Calculated properties

CuSnSb2 (space group #160) by PET-OMat-S (machine-learned potential) -> unit cell volume (hexagonal axes) 363.2 Å³, number of atoms in the cell 12
Fe5Be5GaSi4 (space group I4) by r2SCAN -> unit cell volume 292.2 Å³, number of formula units Z 2
MnFeCo2Ni4 (space group #25) by MEAM (force field) -> unit cell volume (Z = 1) 90.22 Å³
Na2Pd3Pb4 (space group #166) by r2SCAN -> unit cell volume (hexagonal axes, 27 atoms) 648.8 Å³
InBi3Te4 (space group I4/mmm) by PBEsol -> unit cell volume (Z = 2) 515.8 Å³
Mn3Zn2Al (space group P4/mmm) by PBE -> unit cell volume (6 atoms) 80.55 Å³
spinel NiIn2O4 by PBEsol -> unit cell volume (56 atoms) 704.9 Å³
MnCo2NiAl4 (space group #65) by SevenNet-l3i5 (machine-learned potential) -> unit cell volume (Z = 4) 387.4 Å³